At the r2SCAN+rVV10 level, YMgBi2 (P4/nmm, No. 129) shows a d ln μ/d ln V of the magnetic moment μ of -0.20 and a K of 52.5 GPa.